Calculated properties

PET-OMat-S (machine-learned potential) gives orthorhombic CdCaSrP2 [Cmc21] a unit cell volume (20 atoms) of 506.9 Å³.